{"formula": "Sr2Au4Ga3Sn", "sg": "No. 115", "xc": "r2SCAN", "colour CIELAB (L*)": 86, "colour CIELAB (a*)": -2, "colour CIELAB (b*)": 5, "colour CIELAB (C*)": 5}
{"formula": "ZrCuAu2Zn2", "sg": "No. 164", "xc": "r2SCAN", "colour CIELAB (L*)": 77, "colour CIELAB (a*)": 1, "colour CIELAB (b*)": 3, "colour CIELAB (C*)": 3}
{"formula": "Ti7Ga2", "sg": "No. 164", "xc": "r2SCAN", "colour CIELAB (L*)": 78, "colour CIELAB (a*)": -2, "colour CIELAB (b*)": 1, "colour CIELAB (C*)": 2}
{"formula": "Sr3Au2Bi2", "sg": "No. 12", "xc": "r2SCAN+rVV10", "colour CIELAB (L*)": 68, "colour CIELAB (a*)": 0.00, "colour CIELAB (b*)": -12, "colour CIELAB (C*)": 12}
{"formula": "BaZnGe", "sg": "P63/mmc", "xc": "r2SCAN", "colour CIELAB (L*)": 69, "colour CIELAB (a*)": 7, "colour CIELAB (b*)": 6, "colour CIELAB (C*)": 9}
{"formula": "Sc2GaBi", "sg": "No. 63", "xc": "r2SCAN", "colour CIELAB (L*)": 75, "colour CIELAB (a*)": 0.00, "colour CIELAB (b*)": 7, "colour CIELAB (C*)": 7}
{"formula": "Hf4Zr3", "sg": "P63/m", "xc": "r2SCAN", "colour CIELAB (L*)": 82, "colour CIELAB (a*)": -3, "colour CIELAB (b*)": 1, "colour CIELAB (C*)": 3}
{"formula": "AuInSn2", "sg": "No. 63", "xc": "r2SCAN", "colour CIELAB (L*)": 91, "colour CIELAB (a*)": 0.00, "colour CIELAB (b*)": 0.00, "colour CIELAB (C*)": 0.00}
{"formula": "CaGeP", "sg": "No. 129", "xc": "r2SCAN", "colour CIELAB (L*)": 70, "colour CIELAB (a*)": -7, "colour CIELAB (b*)": 2, "colour CIELAB (C*)": 7}
{"formula": "Sr7Sn3N2", "sg": "No. 65", "xc": "r2SCAN", "colour CIELAB (L*)": 68, "colour CIELAB (a*)": -1, "colour CIELAB (b*)": 1, "colour CIELAB (C*)": 2}
{"formula": "Sr2RuAuN", "sg": "No. 123", "xc": "r2SCAN", "colour CIELAB (L*)": 77, "colour CIELAB (a*)": -1, "colour CIELAB (b*)": 9, "colour CIELAB (C*)": 9}
{"formula": "PtSbSe4", "sg": "C2/m", "xc": "r2SCAN+rVV10", "colour CIELAB (L*)": 72, "colour CIELAB (a*)": 1, "colour CIELAB (b*)": -5, "colour CIELAB (C*)": 5}